Simulation summary

[DD-RSH-CAM] Cu2MgS3SeSi (Cm), N_Se (remark: further charges may be stable): acceptor ionization energy (0/-1) = 1.35 eV, (0/-1) level's depth below the conduction band minimum = 2.02 eV
[r2SCAN + spin-orbit coupling] ordered Cd0.5Zn0.5Te0.5Se0.5 (R3m): intrinsic Seebeck coefficient at 600 K with DOS scattering = -824 μV/K, intrinsic Seebeck coefficient at 900 K with DOS scattering = -561 μV/K
[r²SCAN] AgCu3 (P-1) (remark: metallic, and in good metals electrons carry most of the heat): K/G = 3.89, longitudinal acoustic velocity = 4.45 km/s, speed of sound (transverse waves) = 1.95 km/s, mean sound speed = 2.20 km/s, TD = 279 K, minimum lattice contribution to the thermal conductivity = 0.84 W m⁻¹ K⁻¹
[r2SCAN+D4] Al6SSe5 (P3m1): mean atomic volume = 24.5 Å3/atom